First-principles data

* Cd2Cl9CuRb3 (C2/m, no. 12): r2SCAN+U+rVV10 occupation n_3p per Cl atom 5.7, barycentre of the filled part of the Cl 3p band referenced to the valence band edge E_v -1.63 eV
* CuGa3Pd4Y2 (P-4m2, no. 115): r2SCAN occupation n_4s per Ga atom 1.2, centroid of the occupied Ga 4s PDOS (E_F = 0) -6.85 eV, occupation n_4p per Ga atom 2.3, centroid of the occupied Ga 4p PDOS (E_F = 0) -3.07 eV
* Nb8TaTi2 (C2/m, no. 12): r2SCAN occupation n_3d per Ti atom 2.8, centroid of the occupied Ti 3d PDOS (E_F = 0) -1.20 eV, occupation n_5d per Ta atom 3.9, centroid of the occupied Ta 5d PDOS (E_F = 0) -1.73 eV, occupation n_4d per Nb atom 4.3, centroid of the occupied Nb 4d PDOS (E_F = 0) -1.65 eV
* Rh4SiSn3 (Pm, no. 6): r2SCAN occupation n_3p per Si atom 2.5, centroid of the occupied Si 3p PDOS (E_F = 0) -3.67 eV
* Cu2HfSe2Te (C2/m, no. 12): r2SCAN occupation n_3d per Cu atom 9.7, barycentre of the filled part of the Cu 3d band referenced to the valence band edge E_v -2.90 eV, occupation n_5d per Hf atom 2.9, occupation n_5s per Te atom 1.7, barycentre of the filled part of the Te 5s band referenced to the valence band edge E_v -12.18 eV, occupation n_5p per Te atom 4.6
* Ga2LaPt5 (Immm, no. 71): r2SCAN occupation n_5d per La atom 2.0, centroid of the occupied La 5d PDOS (E_F = 0) -3.06 eV, occupation n_4f per La atom 0.2, centroid of the occupied La 4f PDOS (E_F = 0) -2.24 eV, occupation n_5d per Pt atom 9.0, centroid of the occupied Pt 5d PDOS (E_F = 0) -3.39 eV
* RbCd4As3 (R-3m): r2SCAN+rVV10 occupation n_4p per As atom 4.6, centroid of the occupied As 4p PDOS (E_F = 0) -2.41 eV
* LuRbS3Zn (Cmcm, no. 63): r2SCAN+rVV10 occupation n_4p per Rb atom 6.0, barycentre of the filled part of the Rb 4p band referenced to the valence band edge E_v -10.12 eV, occupation n_5d per Lu atom 2.0, occupation n_4f per Lu atom 14, barycentre of the filled part of the Lu 4f band referenced to the valence band edge E_v -3.70 eV, occupation n_3d per Zn atom 10
* LaNa3Se6U2 (C2/m, no. 12): r2SCAN+rVV10 occupation n_5d per La atom 1.8, occupation n_4f per La atom 0.2, barycentre of the filled part of the La 4f band referenced to the valence band edge E_v -2.68 eV, occupation n_6d per U atom 2.0, occupation n_5f per U atom 3.1, barycentre of the filled part of the U 5f band referenced to the valence band edge E_v -0.43 eV
* Ba6PPd2 (Pnnm, no. 58): r2SCAN occupation n_5p per Ba atom 6.0, centroid of the occupied Ba 5p PDOS (E_F = 0) -14.42 eV, occupation n_4d per Pd atom 9.7, centroid of the occupied Pd 4d PDOS (E_F = 0) -2.92 eV, occupation n_3p per P atom 5.0, centroid of the occupied P 3p PDOS (E_F = 0) -2.07 eV
* B2SV5 (I4/mcm, no. 140): r2SCAN occupation n_3d per V atom 4.0, centroid of the occupied V 3d PDOS (E_F = 0) -2.42 eV, occupation n_2p per B atom 2.7, centroid of the occupied B 2p PDOS (E_F = 0) -4.06 eV, occupation n_3p per S atom 4.3, centroid of the occupied S 3p PDOS (E_F = 0) -7.28 eV
* AlInTi6 (P-6m2, no. 187): r2SCAN occupation n_3d per Ti atom 2.9, centroid of the occupied Ti 3d PDOS (E_F = 0) -1.16 eV, occupation n_5s per In atom 1.2, centroid of the occupied In 5s PDOS (E_F = 0) -6.39 eV, occupation n_5p per In atom 2.7, centroid of the occupied In 5p PDOS (E_F = 0) -2.48 eV
* KEr2Cu3Se5 (Cmcm): r2SCAN occupation n_3p per K atom 6.0, barycentre of the filled part of the K 3p band referenced to the valence band edge E_v -14.29 eV, occupation n_5d per Er atom 2.0, occupation n_3d per Cu atom 9.8, barycentre of the filled part of the Cu 3d band referenced to the valence band edge E_v -2.09 eV, occupation n_4p per Se atom 4.8
* C2CoPu (Amm2, no. 38): r2SCAN occupation n_2p per C atom 3.1, centroid of the occupied C 2p PDOS (E_F = 0) -5.02 eV
* AgPtTe4 (C2/m, no. 12): r2SCAN+rVV10 occupation n_5p per Te atom 4.2, centroid of the occupied Te 5p PDOS (E_F = 0) -3.46 eV
* LaInGe (Cmcm): r2SCAN occupation n_5p per In atom 1.8, centroid of the occupied In 5p PDOS (E_F = 0) -2.96 eV, occupation n_4s per Ge atom 1.4, centroid of the occupied Ge 4s PDOS (E_F = 0) -8.00 eV, occupation n_4p per Ge atom 2.8, centroid of the occupied Ge 4p PDOS (E_F = 0) -2.08 eV
* Co2O7P2 (P21/c, no. 14): r2SCAN+U occupation n_3d per Co atom 7.2, barycentre of the filled part of the Co 3d band referenced to the valence band edge E_v -2.24 eV, occupation n_3p per P atom 1.1, barycentre of the filled part of the P 3p band referenced to the valence band edge E_v -6.23 eV, occupation n_2p per O atom 5.1, barycentre of the filled part of the O 2p band referenced to the valence band edge E_v -3.71 eV
* F4NaTi (Pbcn, no. 60): r2SCAN+U occupation n_3d per Ti atom 1.9, barycentre of the filled part of the Ti 3d band referenced to the valence band edge E_v -3.49 eV, occupation n_2p per F atom 5.6, barycentre of the filled part of the F 2p band referenced to the valence band edge E_v -5.56 eV
* AlCa3Si3 (C2/m, no. 12): r2SCAN occupation n_3p per Al atom 2.3, centroid of the occupied Al 3p PDOS (E_F = 0) -4.22 eV, occupation n_3p per Si atom 3.6, centroid of the occupied Si 3p PDOS (E_F = 0) -2.72 eV
* Sr5Pa5O18 (P-1): r2SCAN occupation n_6d per Pa atom 1.6, centroid of the occupied Pa 6d PDOS (E_F = 0) -2.87 eV, occupation n_5f per Pa atom 1.5, centroid of the occupied Pa 5f PDOS (E_F = 0) -1.46 eV, occupation n_2p per O atom 4.7, centroid of the occupied O 2p PDOS (E_F = 0) -1.81 eV
* CuMn2O24P6V3 (P1, no. 1): r2SCAN+U occupation n_3p per P atom 1.0, barycentre of the filled part of the P 3p band referenced to the valence band edge E_v -6.79 eV, occupation n_2p per O atom 5.0, barycentre of the filled part of the O 2p band referenced to the valence band edge E_v -4.63 eV
* La2Y2Pt3 (I213): r2SCAN occupation n_5d per Pt atom 8.9, centroid of the occupied Pt 5d PDOS (E_F = 0) -3.67 eV
* AsO5VZn (Pnma, no. 62): r2SCAN occupation n_4p per As atom 1.2, barycentre of the filled part of the As 4p band referenced to the valence band edge E_v -7.55 eV, occupation n_2p per O atom 5.1, barycentre of the filled part of the O 2p band referenced to the valence band edge E_v -5.15 eV
* NiPt6Si2 (C2/m, no. 12): r2SCAN occupation n_3d per Ni atom 8.9, centroid of the occupied Ni 3d PDOS (E_F = 0) -1.80 eV, occupation n_5d per Pt atom 9.0, centroid of the occupied Pt 5d PDOS (E_F = 0) -3.70 eV, occupation n_3p per Si atom 2.7, centroid of the occupied Si 3p PDOS (E_F = 0) -5.77 eV
* C2KNdO6 (Pmn21, no. 31): r2SCAN occupation n_3p per K atom 6.0, barycentre of the filled part of the K 3p band referenced to the valence band edge E_v -11.71 eV, occupation n_5d per Nd atom 1.2, barycentre of the filled part of the Nd 5d band referenced to the valence band edge E_v -3.78 eV, occupation n_2p per C atom 1.4, barycentre of the filled part of the C 2p band referenced to the valence band edge E_v -5.87 eV
* C12H20N4O2 (P-1, no. 2): r2SCAN+rVV10 occupation n_2p per C atom 2.8, barycentre of the filled part of the C 2p band referenced to the valence band edge E_v -5.76 eV, occupation n_1s per H atom 0.6, barycentre of the filled part of the H 1s band referenced to the valence band edge E_v -5.86 eV, occupation n_2p per O atom 4.5, barycentre of the filled part of the O 2p band referenced to the valence band edge E_v -4.68 eV
* Ag2La8Ni (C2/m, no. 12): r2SCAN occupation n_4d per Ag atom 9.7, centroid of the occupied Ag 4d PDOS (E_F = 0) -5.11 eV
* Co5IrTe12 (C2/m, no. 12): r2SCAN+rVV10 occupation n_3d per Co atom 8.0, centroid of the occupied Co 3d PDOS (E_F = 0) -1.59 eV, occupation n_5d per Ir atom 8.1, centroid of the occupied Ir 5d PDOS (E_F = 0) -2.89 eV, occupation n_5s per Te atom 1.9, centroid of the occupied Te 5s PDOS (E_F = 0) -11.48 eV
* AlCuGa (P4/nmm, no. 129): r2SCAN occupation n_3p per Al atom 2.2, centroid of the occupied Al 3p PDOS (E_F = 0) -3.73 eV
* Ga2Ir4NiZn (P4/mmm, no. 123): r2SCAN occupation n_3d per Ni atom 8.6, centroid of the occupied Ni 3d PDOS (E_F = 0) -2.70 eV, occupation n_5d per Ir atom 8.2, centroid of the occupied Ir 5d PDOS (E_F = 0) -3.09 eV, occupation n_3d per Zn atom 10, centroid of the occupied Zn 3d PDOS (E_F = 0) -7.38 eV
* C2LiN4Yb (Pbcn, no. 60): r2SCAN occupation n_2p per N atom 4.0, barycentre of the filled part of the N 2p band referenced to the valence band edge E_v -3.52 eV
* FrAs2 (C2/m): r2SCAN+rVV10 occupation n_4s per As atom 1.7, barycentre of the filled part of the As 4s band referenced to the valence band edge E_v -10.76 eV, occupation n_4p per As atom 3.6, barycentre of the filled part of the As 4p band referenced to the valence band edge E_v -3.06 eV